Calculated properties

m-HfO2, La_Hf-In_Hf associate by HSE06 (remark: the host may rearrange around In_Hf–La_Hf(+2); the host may rearrange around In_Hf–La_Hf(+1); a lower state of In_Hf–La_Hf(+1) may be missing) -> charge-state transition level (2+/+) referenced to the VBM 0.21 eV, charge-state transition level (2+/+) under the CBM 5.48 eV